Calculated properties

crystal & space group & method & result \\
\hline
Y6C2O3N & C2/m & r2SCAN meta-GGA & Bader partial charge averaged over Y sites 1.87 e; Bader partial charge averaged over C sites -2.30 e; Bader partial charge averaged over O sites -1.54 e; Bader partial charge averaged over N sites -2.00 e \\
TlCrF4 & C2/c & r²SCAN+U & Bader partial charge averaged over Tl sites 0.89 e; Bader partial charge averaged over Cr sites 2.08 e; Bader partial charge averaged over F sites -0.74 e \\
Fe2F5·2H2O & C2/c & r²SCAN+U & Bader partial charge averaged over Fe sites 1.89 e; Bader partial charge averaged over O sites -1.24 e; Bader partial charge averaged over H sites 0.64 e; Bader partial charge averaged over F sites -0.77 e \\
Ca3Y2TaN6 & C2/m & r2SCAN meta-GGA & Bader partial charge averaged over Ca sites 1.44 e; Bader partial charge averaged over Y sites 1.98 e; Bader partial charge averaged over Ta sites 2.53 e; Bader partial charge averaged over N sites -1.80 e \\
Ni5PdSe12 & C2/m & r²SCAN+rVV10 & Bader partial charge averaged over Ni sites 0.49 e; Bader partial charge averaged over Pd sites 0.28 e; Bader partial charge averaged over Se sites -0.23 e \\
La2MgGeO6 & R-3 & r2SCAN meta-GGA & Bader partial charge averaged over La sites 2.15 e; Bader partial charge averaged over Mg sites 1.76 e; Bader partial charge averaged over Ge sites 2.53 e; Bader partial charge averaged over O sites -1.43 e \\
C10H16N4O9Pb & P-1 & r²SCAN+rVV10 & Bader partial charge averaged over N sites -0.71 e; Bader partial charge averaged over H sites 0.44 e; Bader partial charge averaged over Pb sites 1.53 e; Bader partial charge averaged over C sites 0.57 e; Bader partial charge averaged over O sites -1.26 e \\
CsAgCo2Cl6 & C2/c & r²SCAN+U+rVV10 & Bader partial charge averaged over Cs sites 0.87 e; Bader partial charge averaged over Ag sites 0.64 e; Bader partial charge averaged over Co sites 1.23 e; Bader partial charge averaged over Cl sites -0.66 e \\
NaCuAlF6 & C2/c & r²SCAN+U & Bader partial charge averaged over Na sites 0.92 e; Bader partial charge averaged over Cu sites 1.46 e; Bader partial charge averaged over Al sites 2.63 e; Bader partial charge averaged over F sites -0.83 e \\
Rb2Na2PaSe4 & C2/m & r²SCAN+rVV10 & Bader partial charge averaged over Rb sites 0.80 e; Bader partial charge averaged over Na sites 0.80 e; Bader partial charge averaged over Pa sites 2.10 e; Bader partial charge averaged over Se sites -1.33 e \\
LuAlCO & P63mc & r2SCAN meta-GGA & Bader partial charge averaged over Lu sites 2.00 e; Bader partial charge averaged over Al sites 2.38 e; Bader partial charge averaged over C sites -2.80 e; Bader partial charge averaged over O sites -1.58 e \\
monoclinic CuNb2O6 & P21/c & r2SCAN meta-GGA & Bader partial charge averaged over Cu sites 1.32 e; Bader partial charge averaged over Nb sites 2.84 e; Bader partial charge averaged over O sites -1.17 e \\
K4V(CN)6 & P21/c & r2SCAN meta-GGA & Bader partial charge averaged over K sites 0.88 e; Bader partial charge averaged over V sites 1.62 e; Bader partial charge averaged over C sites 0.67 e; Bader partial charge averaged over N sites -1.53 e \\
GeTeCl2 & Pnna & r²SCAN+rVV10 & Bader partial charge averaged over Ge sites 1.15 e; Bader partial charge averaged over Te sites -0.10 e; Bader partial charge averaged over Cl sites -0.52 e \\
Sr7YbIr2O12 & R32 & r2SCAN meta-GGA & Bader partial charge averaged over Sr sites 1.57 e; Bader partial charge averaged over Yb sites 1.90 e; Bader partial charge averaged over Ir sites 1.43 e; Bader partial charge averaged over O sites -1.31 e \\
AmTiSbO6 & P312 & r2SCAN meta-GGA & Bader partial charge averaged over Am sites 2.25 e; Bader partial charge averaged over Ti sites 2.35 e; Bader partial charge averaged over Sb sites 3.07 e; Bader partial charge averaged over O sites -1.28 e \\
Pd9In2Sb & P4/mmm & r2SCAN meta-GGA & Bader partial charge averaged over Pd sites -0.26 e; Bader partial charge averaged over In sites 0.84 e; Bader partial charge averaged over Sb sites 0.70 e \\
Au2Bi & Fd-3m & r2SCAN meta-GGA & Bader partial charge averaged over Au sites -0.28 e; Bader partial charge averaged over Bi sites 0.56 e \\
Fr3Pu2Cl8 & P-1 & r²SCAN+U & Bader partial charge averaged over Fr sites 0.89 e; Bader partial charge averaged over Pu sites 1.84 e; Bader partial charge averaged over Cl sites -0.79 e \\
K2S5 & P212121 & r²SCAN+rVV10 & Bader partial charge averaged over K sites 0.83 e; Bader partial charge averaged over S sites -0.33 e \\
SrAsO3 & P1 & r2SCAN meta-GGA & Bader partial charge averaged over Sr sites 1.68 e; Bader partial charge averaged over As sites 2.24 e; Bader partial charge averaged over O sites -1.31 e \\
PuCm2O6 & P-3m1 & r²SCAN+U & Bader partial charge averaged over Pu sites 2.61 e; average Bader charge of Cm 2.28 e; Bader partial charge averaged over O sites -1.19 e \\
KMgCoH6 & P312 & r2SCAN meta-GGA & Bader partial charge averaged over K sites 0.84 e; Bader partial charge averaged over Mg sites 1.67 e; Bader partial charge averaged over Co sites 0.41 e; Bader partial charge averaged over H sites -0.49 e \\
La2ZnS4 & Pnma & r²SCAN+rVV10 & Bader partial charge averaged over La sites 1.97 e; Bader partial charge averaged over Zn sites 0.94 e; Bader partial charge averaged over S sites -1.22 e \\